Calculated properties

CoCu in P3̄m1, #164 / MACE-MPA-0 (machine-learned potential) / unit cell volume (4 atoms): 45.65 Å³ / volume per atom: 11.41 Å³
La₂Rh in R3̄m, #166 / r²SCAN / unit cell volume (hexagonal axes, 9 atoms): 289.0 Å³
Na2La2Se3S in Cm / r²SCAN / unit cell volume: 445.3 Å³ / number of atoms in the cell: 16 / volume per atom: 27.83 Å³
ScZr₃Sb₂ in I4mm, #107 / r²SCAN / unit cell volume (12 atoms): 273.7 Å³ / volume per atom: 22.81 Å³
LaPt₅ in P6/mmm, #191 / WC / unit cell volume (Z = 1): 110.4 Å³
zinc oxide (ZnO) in F4̄3m, #216 / SCAN / unit cell volume: 94.27 Å³ / number of formula units Z: 4 / volume per atom: 11.78 Å³
Li2Sr5Ca10Si4S18 in R-3m / r2SCAN+rVV10 / unit cell volume (hexagonal axes): 2718 Å³ / number of formula units Z: 3 / volume per atom: 23.23 Å³
Ti4VC5 in R-3m / PET-OMat-S (machine-learned potential) / unit cell volume (hexagonal axes, Z = 3): 298.1 Å³
Mg₄Se₃S in P4̄3m, #215 / r²SCAN / unit cell volume (8 atoms): 202.8 Å³
TiTa₃B₄ in Pmm2, #25 / r²SCAN / unit cell volume: 88.32 Å³ / number of formula units Z: 1
Ga₃SbNAs₃ in Pmm2, #25 / HISS / unit cell volume (8 atoms): 168.5 Å³
tantalum phosphide (TaP) in I4₁md, #109 / GGA-PBE / unit cell volume (8 atoms): 127.4 Å³ / volume per atom: 15.92 Å³
Mg₄SSe₂Te in C2/m, #12 / HSE / unit cell volume (16 atoms): 338.0 Å³
HfSi₅N₈ in I4̄, #82 / GGA-PBEsol / unit cell volume (28 atoms): 293.8 Å³
PdPtCu₆ in Fm3̄m, #225 / GGA-PBEsol / unit cell volume: 389.8 Å³ / number of formula units Z: 4
Cs2Po in Fm-3m / r2SCAN+rVV10 / unit cell volume: 738.1 Å³ / number of atoms in the cell: 12
Ti₂VIr in Fm3̄m, #225 / MACE-MPA-0 (machine-learned potential) / unit cell volume (Z = 4): 233.2 Å³ / volume per atom: 14.58 Å³
ScAuSe2 in P-3m1 / MACE-MPA-0+D3(BJ) (machine-learned potential) / unit cell volume (4 atoms): 84.63 Å³
CdGa2SnO6 in R3 / r²SCAN / unit cell volume (hexagonal axes, Z = 3): 332.4 Å³ / volume per atom: 11.08 Å³
KAlNb₂O₆ in P4/mmm, #123 / r²SCAN / unit cell volume (10 atoms): 128.0 Å³
ZrTiSi2 in Pmc21 / SevenNet-l3i5 (machine-learned potential) / unit cell volume: 132.4 Å³ / number of formula units Z: 2 / volume per atom: 16.55 Å³
wurtz-stannite Cu₂MnSiSe₄ / r2SCAN+rVV10 / unit cell volume: 342.2 Å³ / number of formula units Z: 2 / volume per atom: 21.39 Å³
rock-salt AgCl in Fm-3m / GGA-PBEsol / unit cell volume: 161.4 Å³ / number of formula units Z: 4
YSc₂InN₄ in Pmm2, #25 / SevenNet-0 (machine-learned potential) / unit cell volume (8 atoms): 102.0 Å³ / volume per atom: 12.75 Å³